When Mg2Rh2Ge (P4/mbm) is calculated with a learned potential, quasi-harmonic to first order, at constant pressure, on a structure that the potential relaxed and DFT didn't, the heat capacity at constant pressure at 300 K by a learned potential is 117.0 J/(mol K).